Q: What does DFT (PBEsol) give for GaPdLa (P-62m)?
A: The unit cell volume is 188.1 Å³ and the number of atoms in the cell is 9.

Q: What does r2SCAN+rVV10 give for VTl3Se4 (I-43m)?
A: The volume of the conventional unit cell is 461.6 Å³ and the number of formula units Z is 2.

Q: What does DFT (PBEsol) give for FeMnLa2O6 (R-3)?
A: The conventional cell volume (hexagonal axes) is 342.1 Å³ and the number of atoms in the cell is 30.

Q: What does DFT (PBEsol) give for Zn3STe2 (P3m1)?
A: The unit cell volume is 299.6 Å³, the number of atoms in the cell is 12 and the volume per atom is 24.97 Å³.